Within r²SCAN+rVV10, Ag2HgGeSe3S (Cm) is found to have a number of electrons in occupied 4d states per Ag atom of 9.8, a normalized first moment of the occupied Ag 4d projected density of states about the VBM of -3.44 eV, a number of electrons in occupied 5d states per Hg atom of 10, a normalized first moment of the occupied Hg 5d projected density of states about the VBM of -6.92 eV, a number of electrons in occupied 4s states per Ge atom of 1.3 and a normalized first moment of the occupied Ge 4s projected density of states about the VBM of -10.19 eV.